Compound & Space group & Method & Result \\
\hline
PdPt$_{3}$Sc$_{4}$O$_{14}$ & R-3m & PBEsol & unit-cell volume (hexagonal axes, Z = 3) 708.2 Å³ \\
CsFeTiO$_{4}$ & R-3m & r2SCAN+U & unit-cell volume (hexagonal axes, Z = 6) 908.9 Å³; volume per atom 21.64 Å³ \\
Sr$_{3}$Nb$_{2}$O$_{8}$ & R-3m & HSE06 & unit-cell volume (hexagonal axes) 615.0 Å³; number of atoms in the cell 39 \\
CrCo$_{2}$ & P6$_{3}$/mmc & SevenNet-l3i5 (machine-learned potential) & unit-cell volume 66.23 Å³; number of formula units Z 2 \\
SrCa$_{2}$ZnF$_{8}$ & P2/m & r2SCAN & unit-cell volume 160.7 Å³; number of formula units Z 1; volume per atom 13.39 Å³ \\
Ti$_{3}$Ge$_{2}$N$_{4}$ & P-3m1 & r2SCAN & unit-cell volume (Z = 1) 119.9 Å³; volume per atom 13.32 Å³ \\
Sc$_{4}$Fe$_{3}$Ru & Im-3m & MACE-MPA-0 (machine-learned potential) & unit-cell volume 255.4 Å³; number of formula units Z 2; volume per atom 15.96 Å³ \\
VWP$_{2}$ & Imm2 & PBEsol & unit-cell volume (Z = 2) 108.5 Å³; volume per atom 13.57 Å³ \\
TiFeP & Pnma & r2SCAN & unit-cell volume 146.3 Å³; number of formula units Z 4 \\
HfZrC$_{2}$ & R-3m & r2SCAN & unit-cell volume (hexagonal axes) 153.3 Å³; number of formula units Z 3 \\
Ba$_{2}$Ag$_{6}$In & P-3m1 & r2SCAN+D4+SOC & unit-cell volume 221.0 Å³; number of atoms in the cell 9; volume per atom 24.55 Å³ \\
BaInGe & P3m1 & r2SCAN & unit-cell volume (3 atoms) 95.34 Å³ \\
Li$_{2}$Mg$_{4}$BiSbTe$_{2}$ & Cm & r2SCAN+rVV10 & unit-cell volume 569.0 Å³; number of formula units Z 2 \\
Fe$_{6}$Co$_{6}$NiPd & Amm2 & EAM (force field) & unit-cell volume (Z = 2) 324.4 Å³ \\
Sr$_{4}$TeSe$_{3}$ & P4/mmm & SevenNet-l3i5 (machine-learned potential) & unit-cell volume 264.2 Å³; number of atoms in the cell 8 \\
LiHfNO & Pmmn & PBEsol & unit-cell volume 83.89 Å³; number of formula units Z 2 \\
CuTaO$_{3}$ & R-3 & r2SCAN & unit-cell volume (hexagonal axes) 347.6 Å³; number of atoms in the cell 30 \\
Sn$_{2}$SeTe & R-3m & PBEsol & unit-cell volume (hexagonal axes) 341.2 Å³; number of atoms in the cell 12; volume per atom 28.43 Å³ \\
TaRuCo$_{2}$ & I4/mmm & MACE-MPA-0 (machine-learned potential) & unit-cell volume (8 atoms) 105.0 Å³ \\
GaAlTeSSe & P1 & LDA & unit-cell volume 248.4 Å³; number of formula units Z 2 \\
Sr$_{2}$BiTaO$_{6}$ & Pmm2 & rev-vdW-DF2 & unit-cell volume (10 atoms) 168.4 Å³ \\
NaCl-type LaS & - & optB88-vdW & unit-cell volume 203.3 Å³; number of formula units Z 4 \\
WRuB4 & P-6m2 & r2SCAN & unit-cell volume 55.25 Å³; number of atoms in the cell 6; volume per atom 9.208 Å³ \\
PtCu5Ni & P1 & EAM (force field) & unit-cell volume (7 atoms) 81.01 Å³; volume per atom 11.57 Å³ \\
In$_{2}$MnSnS$_{4}$ & I-42m & HSE06 & unit-cell volume 404.6 Å³; number of atoms in the cell 16 \\
CaYLi$_{2}$Pb$_{2}$ & P-3m1 & r2SCAN & unit-cell volume (Z = 1) 150.3 Å³ \\
Cu$_{2}$ThTi$_{2}$O$_{7}$ & Cmcm & HSE06 & unit-cell volume (Z = 4) 584.6 Å³ \\
Nb4Rh4SbP3 & P-43m & MACE-MPA-0 (machine-learned potential) & unit-cell volume 214.2 Å³; number of formula units Z 1 \\
KSr$_{2}$SbO & P4/mmm & ωB97X & unit-cell volume 136.6 Å³; number of formula units Z 1 \\
ZrPtSi & Pnma & r2SCAN+SOC & unit-cell volume (12 atoms) 195.8 Å³ \\
LiMgN$_{3}$O$_{6}$ & R3m & SevenNet-0 (machine-learned potential) & unit-cell volume (hexagonal axes) 400.6 Å³; number of formula units Z 3 \\
Hg$_{6}$S$_{5}$Te & C2 & PBEsol & unit-cell volume 641.0 Å³; number of atoms in the cell 24; volume per atom 26.71 Å³ \\